Formula  Symmetry  Functional  Remark  Result
WCr5  C2/m  GGA-PBEsol  -  unit cell volume 143.9 Å³; number of atoms in the cell 12; volume per atom 11.99 Å³
Y3ScPt4  P4/mmm  HSE  -  unit cell volume 162.2 Å³; number of formula units Z 1
MgHfPd  P4/nmm  GGA-PBEsol  -  unit cell volume (6 atoms) 108.7 Å³
La5CuGeS4  R3m  r²SCAN  -  unit cell volume (hexagonal axes) 814.8 Å³; number of formula units Z 3
CuInSiTe4  I-4  TPSS  -  unit cell volume 446.5 Å³; number of formula units Z 2
NbPd2  Immm  GGA-PBEsol  -  unit cell volume 91.52 Å³; number of atoms in the cell 6; volume per atom 15.25 Å³
SnS  Pm-3m  r²SCAN  -  unit cell volume (Z = 1) 44.34 Å³
LaMoN3  Ama2  r²SCAN  -  unit cell volume 325.4 Å³; number of atoms in the cell 20
Pt6AuMn  Fm-3m  HISS  not the ground state; doubtful  unit cell volume (Z = 4) 493.8 Å³; volume per atom 15.43 Å³
Ag4SeF3  I4/mmm  r²SCAN  -  unit cell volume 258.4 Å³; number of formula units Z 2
ZnO2  Pa-3  r2SCAN+U  -  unit cell volume (Z = 4) 115.7 Å³
Ti2PtPdIn2  P-6m2  rSCAN  -  unit cell volume 103.7 Å³; number of formula units Z 1; volume per atom 17.29 Å³
Tl7InS4  P3m1  PET-MAD-S 1.6 (machine-learned potential)  -  unit cell volume (12 atoms) 364.0 Å³
Ti5Ta  P-1  r²SCAN  -  unit cell volume (6 atoms) 104.2 Å³; volume per atom 17.37 Å³
AgCr2Ga3O8  Pmna  PBE+U  -  unit cell volume 317.2 Å³; number of formula units Z 2
V2Co2PtNi3  I4mm  GGA-PBEsol  -  unit cell volume (Z = 2) 185.0 Å³
CuGaSnS4  Imma  HSE06+D3  -  unit cell volume 520.8 Å³; number of formula units Z 4
YScAs  P4/nmm  optB88-vdW  -  unit cell volume (Z = 2) 133.7 Å³; volume per atom 22.28 Å³
SnPtS3Te  Pm  r2SCAN+D3(BJ)  -  unit cell volume (Z = 1) 139.1 Å³
C2H12N12O4  C2/c  PET-MAD-S 1.6+D3(BJ) (machine-learned potential)  -  unit cell volume (120 atoms) 1075 Å³
ScBr3  Pm-3m  r²SCAN  -  unit cell volume 147.3 Å³; number of atoms in the cell 4; volume per atom 36.82 Å³
Sc4YAl2N7  R3m  GGA-PBE  -  unit cell volume (hexagonal axes) 466.3 Å³; number of formula units Z 3
Al3GaP4S12Se4  P1  SevenNet-0+D3(BJ) (machine-learned potential)  -  unit cell volume (24 atoms) 530.4 Å³; volume per atom 22.10 Å³
Y5Pb3  P63/mcm  r²SCAN  -  unit cell volume (Z = 2) 470.7 Å³; volume per atom 29.42 Å³
TiNbGaAl  Pmmm  r2SCAN+SOC  -  unit cell volume (4 atoms) 64.02 Å³
Zr6FeGa2  P-62m  GGA-PBEsol  -  unit cell volume (Z = 1) 172.1 Å³; volume per atom 19.12 Å³
Cs3PaSn2Te6  C2/m  r2SCAN+rVV10  -  unit cell volume (Z = 2) 965.0 Å³
Pb2Zn3STe4  R3m  r²SCAN  -  unit cell volume (hexagonal axes) 976.7 Å³; number of atoms in the cell 30; volume per atom 32.56 Å³
γ-InSe  R3m  r2SCAN+D3(BJ)  -  unit cell volume (hexagonal axes, 12 atoms) 354.4 Å³
K2PbAs2  Ibam  PET-OMAD-S (machine-learned potential)  -  unit cell volume 695.7 Å³; number of formula units Z 4
Ta4NbW5  P4/mmm  GGA-PBEsol  -  unit cell volume 164.9 Å³; number of atoms in the cell 10
Cu2MgSiS2Te2  Fmm2  MACE-MPA-0 (machine-learned potential)  -  unit cell volume 749.0 Å³; number of formula units Z 4; volume per atom 23.41 Å³